First-principles data

formula & method & remark & optical relative permittivity ε$_{opt}$ & relative permittivity ε$_{r}$ (static) \\
\hline
melt-quenched amorphous hafnium yttrium aluminum oxynitride (Y/(Hf+Y+Al) = 0.38, Al/(Hf+Y+Al) = 0.08, N/(N+O) = 0.19) & r2SCAN+rVV10 & a learned potential made the glass & 4.56 & 19.8 \\
melt-quenched amorphous Ga$_{0.74}$Sn$_{0.26}$O$_{1.63}$ & r2SCAN+rVV10 & a learned potential made the glass & 3.84 & 12.7 \\
melt-quenched amorphous silicon boron oxynitride (B/(Si+B) = 0.21, N/(N+O) = 0.18) & r2SCAN+rVV10 & a learned potential made the glass & 2.40 & 4.30 \\
melt-quenched amorphous As$_{0.18}$Se$_{0.43}$S$_{0.39}$ & r2SCAN+rVV10 & a learned potential made the glass & 6.45 & 8.18 \\